r2SCAN+U predicts that a random alloy of Bi0.25Sc0.75FeO3 (space group R3c) has a mean sizes of spin moments in atomic spheres (Fe) of 3.89 μB.